Experimental results

compound	conventional cell volume (experimental) [Å³]
UPt5 (AuBe5 type, F-43m, 24 atoms per cell)	409
KH (rock-salt, Fm-3m, 8 atoms per cell)	186